Computed values

Nd2SnS5 (Pbam, #55); r2SCAN meta-GGA; phonon contribution to the Helmholtz free energy (T = 50 K) 35 meV/atom; phonon contribution to the Helmholtz free energy (T = 100 K) 31 meV/atom; phonon contribution to the Helmholtz free energy (T = 200 K) 14 meV/atom; phonon contribution to the Helmholtz free energy (T = 298 K) -14 meV/atom; phonon contribution to the Helmholtz free energy (T = 600 K) -141 meV/atom; phonon contribution to the Helmholtz free energy (T = 1000 K) -369 meV/atom